DFT results

We ran r²SCAN on HfZr2TiO8 (hafnium zirconium titanium oxide) (I-42m, no. 121) and found that its cell volume V is 264.3 Å³, its number of atoms in the cell is 24 and its volume per atom is 11.01 Å³.
When VTeSe (P2/m, no. 10) is calculated with BEEF-vdW (remark: doubtful: it relaxed to a cell whose proportions differ from the given one's by over 8%), the cell volume V (Z = 2) is 146.2 Å³.